[DFT-PBEsol] Mg3La3IrPd2 (P-62m), (10-10) surface, 19.4 Å film: average nearest-neighbor distance ⟨d_NN⟩ = 2.853 Å, separation of the film's two opposite outermost atomic planes = 17.93 Å, shortest interatomic distance = 2.700 Å
[DFT-r2SCAN] Y2Ag7 (#63): V_zz at the Y nucleus = -1.84 ×10²¹ V/m², Y-site field-gradient asymmetry parameter = 0.31
[DFT-r2SCAN] orthorhombic perovskite barium hafnium sulfide: electron effective mass = 0.58 m_0
[DFT-r2SCAN] BaB2S4 (#66): E above hull = 30 meV/atom, atomization energy per atom = 4.87 eV atom⁻¹, ρ = 3.16 g cm⁻³